Simulation summary

Bi<sub>25</sub>GaO<sub>39</sub> (P1), Si<sub>Ga</sub> center | r²SCAN with HSE06 band edges | transition level (−/+) above E<sub>v</sub> 3.07 eV | transition level (−/+) below E<sub>c</sub> 0.35 eV
SrAgIn<sub>5</sub> (P4/mmm) | DFT (r2SCAN) | L* 90 | CIE a* 0.00 | b* coordinate in CIELAB colour space 3 | colour coordinate C* (CIELAB) 3
rhombohedral KIO<sub>3</sub> | DFT (r2SCAN) | electric field gradient (EFG) V<sub>zz</sub> at potassium nuclei 0.25 ×10²¹ V/m² | η of the EFG at K 0.00 | K quadrupolar coupling magnitude 0.358 MHz | highest-frequency K NQR line 0.179 MHz | electric field gradient (EFG) V<sub>zz</sub> at iodine nuclei -52.7 ×10²¹ V/m² | η of the EFG at I 0.00
BaY<sub>2</sub>MnS<sub>5</sub> (I4/mcm) | r²SCAN shifted to the HSE06 gap | calculated absorption onset energy minus bandgap 0.41 eV | direct optical absorption onset E<sub>onset</sub> at 10 μm⁻¹ 3.21 eV | α at 589 nm (direct transitions only) 0.00 per μm | ideal PCE at 0.5 μm absorber thickness (direct transitions only) 11.0 %
NaBaP (P-62m), holes | r²SCAN + SOC | largest ratio of power factor to scattering time at 300 K with a thermopower of at least 100 μV/K in magnitude 3.5 ×10¹⁰ W/(m K² s)
benitoite-type KCaP<sub>3</sub>O<sub>9</sub>, electrons in the conduction band | r²SCAN + SOC | absolute Seebeck coefficient S(T = 900 K) at doping level N = 1e+18 cm⁻³ -559 μV K⁻¹ | absolute Seebeck coefficient S(T = 900 K) at doping level N = 1e+19 cm⁻³ -362 μV K⁻¹ | absolute Seebeck coefficient S(T = 900 K) at doping level N = 1e+20 cm⁻³ -178 μV K⁻¹
PbC<sub>4</sub>O<sub>4</sub> (I4<sub>1</sub>/amd) | DFT (r2SCAN) | valence-band hole effective mass within the ab plane 0.98 m_e | m<sub>h</sub>* along c 2.5 m_e
HfTiCN (R3m) | DFT (r2SCAN) | L* 56 | CIE a* 6 | b* coordinate in CIELAB colour space -10 | colour coordinate C* (CIELAB) 12